Simulation summary

1. K2AcSbS4 (P2/m): PET-OMat-S (machine-learned potential) cell volume 233.1 Å³, number of formula units Z 1, volume per atom 29.14 Å³
2. Ba3AlGeF5 (R-3m): r2SCAN volume of the unit cell (hexagonal axes, 60 atoms) 1266 Å³
3. CoNiPt6 (I4/mmm): r2SCAN volume of the unit cell 229.6 Å³, number of atoms in the cell 16
4. BaAg2As2 (I4/mmm): r2SCAN cell volume V (Z = 2) 235.5 Å³
5. Cr3Si-type Mo3Pt: r2SCAN cell volume (8 atoms) 123.8 Å³
6. Y3HfN4 (Cmmm): r2SCAN unit cell volume 219.0 Å³, number of atoms in the cell 16, volume per atom 13.69 Å³
7. Ta4Co4Si7 (I4/mmm): r2SCAN unit cell volume 765.0 Å³, number of atoms in the cell 60
8. Zr2InC MAX phase (P63/mmc): MACE-MPA-0 (machine-learned potential) cell volume 146.9 Å³, number of atoms in the cell 8, volume per atom 18.36 Å³
9. AgCd2GaSe4 (Cm): AM05 conventional cell volume (Z = 2) 424.8 Å³
10. Ti2CoAs2 (Pn-3m): PBE unit-cell volume (Z = 2) 166.1 Å³, volume per atom 16.61 Å³
11. V6Ir7Ga8Al8 (I4mm): PBE volume of the conventional unit cell 890.3 Å³, number of atoms in the cell 58
12. Mo5Pt (Cmmm): r2SCAN cell volume V 187.0 Å³, number of formula units Z 2
13. NaBiSe2 (Fd-3m): r²SCAN+rVV10 unit-cell volume (64 atoms) 1683 Å³
14. Hf2OSe (P63/mmc): BLYP unit cell volume 129.4 Å³, number of atoms in the cell 8
15. Co2Pt3Si10 (I4/mmm): r2SCAN cell volume 433.0 Å³, number of atoms in the cell 30
16. Rb4Ta5W10N20 (Pmm2): r²SCAN+rVV10 cell volume (Z = 2) 929.0 Å³
17. NaSb (P21/c): r2SCAN volume of the conventional unit cell (Z = 8) 477.3 Å³, volume per atom 29.83 Å³
18. B2Al5As4Sb3 (R3m): PBEsol cell volume (hexagonal axes, 42 atoms) 944.7 Å³
19. Y2PtSe4 (P42/mnm): r²SCAN+rVV10 volume of the unit cell 369.3 Å³, number of formula units Z 2
20. Y9C (P63/mcm): r2SCAN volume of the conventional unit cell (20 atoms) 616.8 Å³
21. Y2Co2In (C2/c): r2SCAN unit cell volume (20 atoms) 408.0 Å³, volume per atom 20.40 Å³
22. HfNb3O8 (C2/m): PBEsol volume of the conventional unit cell (24 atoms) 287.2 Å³
23. Cd2Hg2ZnSe5 (I-4m2): HSE06 conventional cell volume 559.5 Å³, number of atoms in the cell 20
24. AcI2 (I4/mmm): rev-vdW-DF2 unit-cell volume 228.1 Å³, number of atoms in the cell 6